First-principles data

Task: estimate the r2SCAN+U result for Ra2MnPaO6 (I4/mmm).
Answer: volume 15.6 Å³/atom

Task: estimate the r2SCAN+rVV10 result for MoW3Te2Se2S4 (#156).
Answer: compression modulus 54 GPa

Task: estimate the DFT-r2SCAN result for AuIn2 on 6H-SiC(0001).
Answer: interfacial energy per unit area (γ_int) 2.04 J m-2

Q: What does DFT-HSE06 give for CdLuCsTe3 (#63)?
A: The calculated minimum vertical gap between the valence and conduction bands is 2.27 eV.